When Cs₂AuBrF₈ (Immm) is calculated with r2SCAN, the Cs 5p electron count per atom (filled states) is 6.0, the Cs 5p-band center vs. VBM (occupied states) is -5.47 eV, the Au 5d electron count per atom (filled states) is 8.6, the Au 5d-band center vs. VBM (occupied states) is -3.06 eV, the Br 4p electron count per atom (filled states) is 3.3 and the Br 4p-band center vs. VBM (occupied states) is -3.85 eV.
We ran r2SCAN+rVV10 on CsLaHgS₃ (Cmcm) and found that its Cs 5p electron count per atom (filled states) is 6.0, its Cs 5p-band center vs. VBM (occupied states) is -7.43 eV, its La 5d electron count per atom (filled states) is 1.8, its La 4f electron count per atom (filled states) is 0.2, its La 4f-band center vs. VBM (occupied states) is -0.72 eV and its Hg 5d electron count per atom (filled states) is 9.9.
When BaEr₂CoO₅ (Immm) is calculated with r2SCAN+U, the Ba 5p electron count per atom (filled states) is 5.9, the Ba 5p-band center vs. VBM (occupied states) is -12.27 eV, the Er 5d electron count per atom (filled states) is 1.3, the Er 5d-band center vs. VBM (occupied states) is -3.45 eV, the Co 3d electron count per atom (filled states) is 7.2 and the Co 3d-band center vs. VBM (occupied states) is -2.88 eV.
We ran r2SCAN+rVV10 on Ra₃P₂S₈ (P3̄m1) and found that its P 3p electron count per atom (filled states) is 2.8, its S 3p electron count per atom (filled states) is 4.9 and its S 3p-band center vs. VBM (occupied states) is -1.99 eV.